Simulation summary

compound; symmetry; method; result
orthorhombic Al2Ni; Immm; GGA-PBEsol; "unit cell volume 79.50 Å³; number of formula units Z 2"
rhombohedral GaSc4N5; R-3m; GGA-PBEsol; "unit cell volume (hexagonal axes) 323.6 Å³; number of formula units Z 3"
tetragonal Hf2SiAsTe2; P-4m2; rVV10; "unit cell volume 144.0 Å³; number of formula units Z 1"
hexagonal WSi2C3; P63mc; DFT-LDA; unit cell volume (Z = 2) 131.2 Å³
tetragonal Sr2CaSbBr2Cl; P4/mmm; rev-vdW-DF2; "unit cell volume 248.0 Å³; number of atoms in the cell 7"
SrB2C2; I4/mcm; GGA-PBEsol; unit cell volume (Z = 4) 232.0 Å³
cubic Zr7N8; Fm-3m; r²SCAN; unit cell volume (60 atoms) 759.6 Å³
tetragonal KNi3F10; I-42m; PBE+U; "unit cell volume 591.4 Å³; number of atoms in the cell 56; volume per atom 10.56 Å³"
monoclinic Hg3Sb2AsP3; Cm; optB88-vdW; "unit cell volume 527.1 Å³; number of formula units Z 2"
trigonal Al2PAs; P3m1; GFN1-xTB (tight binding); "unit cell volume 257.9 Å³; number of formula units Z 3"
tetragonal Ag4Cu; P4/mmm; EAM (force field); unit cell volume (Z = 2) 160.4 Å³
B-type samarium oxide; -; BLYP; "unit cell volume 474.0 Å³; number of atoms in the cell 30"